Simulation summary

## orthorhombic MgO5Pb2 (space group #63)
QSGW with the vertex results
vertex-corrected QSGW band gap: 2.45 eV
smallest direct gap in vertex-corrected quasiparticle self-consistent GW: 2.81 eV

## orthorhombic AuBiNa2 (space group #63)
QSGW with the vertex results
vertex-corrected QSGW band gap: 0.94 eV
smallest direct gap in vertex-corrected quasiparticle self-consistent GW: 0.96 eV